## Be19B2C9 (space group P6_3mc)
r2SCAN, at 300 K with vibrations results
vibrationally corrected r²SCAN volume at room temperature: 6.91 Å³ per atom

## Sc4C3 (space group I-43d)
r2SCAN, at 300 K with vibrations results
vibrationally corrected r²SCAN volume at room temperature: 13.50 Å³ per atom